Q: What does HSE03 give for Sr2InBi5 [Cmmm]?
A: The unit cell volume is 503.1 Å³, the number of formula units Z is 2 and the volume per atom is 31.44 Å³.

Task: estimate the r2SCAN meta-GGA result for Ba4SrAu [P21/m].
Answer: unit cell volume 650.8 Å³ and number of formula units Z 2

Task: estimate the MACE-MPA-0 (machine-learned potential) result for monoclinic Al2InBNP3 [Cm].
Answer: unit cell volume 273.9 Å³ and number of formula units Z 2

Q: What does DFT (PBEsol) give for monoclinic Na4H2O2BrCl [Pm]?
A: The unit cell volume is 158.0 Å³ and the number of atoms in the cell is 10.

Q: What does SCAN give for cubic LiF [Fm-3m]?
A: The unit cell volume (Z = 4) is 64.56 Å³ and the volume per atom is 8.070 Å³.

Task: estimate the r2SCAN meta-GGA result for cubic Nb2C [Fd-3m].
Answer: unit cell volume 680.2 Å³ and number of atoms in the cell 48

Task: estimate the r²SCAN+rVV10 result for CaMgSi [Pnma].
Answer: unit cell volume 271.6 Å³ and number of atoms in the cell 12

Task: estimate the DFT (PBEsol) result for tetragonal BaCaCo2Si2 [P4mm].
Answer: unit cell volume 129.5 Å³, number of atoms in the cell 6 and volume per atom 21.58 Å³